First-principles data

According to r2SCAN, N3 Nb2 O2 Sc1 (Cmcm, no. 63) has a V/N of 13.0 Å3/atom.
At the r²SCAN+U level, F6 K3 Ni1 (C2/m, no. 12) shows a density of 3.05 g/cm^3 and a decomposition energy (negative if stable) of 6 meV/atom.